Computed values

r2SCAN run on K2PO2N [Cmcm, No. 63] finished: conventional cell volume = 382.3 Å³, number of formula units Z = 4
HSE06 run on alpha-HGaO2 finished: conventional cell volume (16 atoms) = 131.7 Å³
PBE run on GdInBi [P4/nmm, No. 129] finished: conventional cell volume = 179.8 Å³, number of atoms in the cell = 6, volume per atom = 29.96 Å³
r2SCAN run on MgLa2HfO6 [R3] (remark: doubtful) finished: conventional cell volume (hexagonal axes, Z = 3) = 392.1 Å³, volume per atom = 13.07 Å³